Computed values

With DFT-r2SCAN, we obtain for trigonal ScAlIrO6 (space group P-31c, No. 163) a hydrostatic pressure coefficient of the energy gap of -4.9 meV/GPa, a calculated volume deformation potential of the band gap aV of 0.89 eV, a calculated derivative of the smallest direct gap with respect to ln V of 0.89 eV, a volume dependence of the magnetic moment, ∂ln m/∂ln V of 0.21 and a hydrostatic bulk modulus of 182 GPa.

With DFT-r2SCAN, we obtain for tetragonal YSbO4 (space group I41/a, No. 88) a hydrostatic pressure coefficient of the energy gap of 24.6 meV/GPa, a calculated volume deformation potential of the band gap aV of -3.49 eV, a calculated derivative of the smallest direct gap with respect to ln V of -4.06 eV and a hydrostatic bulk modulus of 142 GPa.

Calculations on CuAu2F8 (space group P-1) with r2SCAN+rVV10 yield a hydrostatic pressure coefficient of the energy gap of -49.2 meV/GPa, a calculated volume deformation potential of the band gap aV of 1.81 eV, a calculated derivative of the smallest direct gap with respect to ln V of 1.91 eV, a volume dependence of the magnetic moment, ∂ln m/∂ln V of 0.11 and a hydrostatic bulk modulus of 36.9 GPa.

With DFT-r2SCAN, we obtain for monoclinic CaRhF5 (space group C2/c, No. 15) a hydrostatic pressure coefficient of the energy gap of 29.8 meV/GPa, a calculated volume deformation potential of the band gap aV of -2.38 eV, a calculated derivative of the smallest direct gap with respect to ln V of -2.38 eV and a hydrostatic bulk modulus of 80.0 GPa.

Calculations on CaCu3Ga2Ta2O12 (space group Pn-3) with DFT-r2SCAN yield a hydrostatic pressure coefficient of the energy gap of 2.9 meV/GPa, a calculated volume deformation potential of the band gap aV of -0.64 eV, a calculated derivative of the smallest direct gap with respect to ln V of -0.64 eV, a volume dependence of the magnetic moment, ∂ln m/∂ln V of 0.11 and a hydrostatic bulk modulus of 221 GPa.

Calculations on rhombohedral CH3O3PPb (space group R-3, No. 148) with r2SCAN+rVV10 yield a hydrostatic pressure coefficient of the energy gap of -35.1 meV/GPa, a calculated volume deformation potential of the band gap aV of 0.42 eV, a calculated derivative of the smallest direct gap with respect to ln V of 0.29 eV and a hydrostatic bulk modulus of 12.0 GPa.

Calculations on C7H8KNO3 (space group P21/c) with r2SCAN+rVV10 yield a hydrostatic pressure coefficient of the energy gap of -67.8 meV/GPa, a calculated volume deformation potential of the band gap aV of 1.11 eV, a calculated derivative of the smallest direct gap with respect to ln V of 1.59 eV and a hydrostatic bulk modulus of 16.4 GPa.

Calculations on orthorhombic ordered Ba1.5Ca0.5Ge (space group Ibam, No. 72) with DFT-r2SCAN yield a hydrostatic pressure coefficient of the energy gap of -113 meV/GPa, a calculated volume deformation potential of the band gap aV of 2.30 eV, a calculated derivative of the smallest direct gap with respect to ln V of 2.30 eV and a hydrostatic bulk modulus of 20.3 GPa.